Calculated properties

Task: estimate the r2SCAN result for Cu5Y in F-43m.
Answer: total magnetic moment per formula unit 0.00 μB

Task: estimate the r2SCAN result for Co4IrTi in F-43m (remark: doubtful).
Answer: total spin moment 6.96 μB/formula unit

Task: estimate the r2SCAN+rVV10 result for CsCu4F12Rb in I-4m2.
Answer: net magnetic moment 0.00 μB per formula unit

Task: estimate the r2SCAN result for CsO6SbU in Imma.
Answer: total spin moment 0.00 μB per formula unit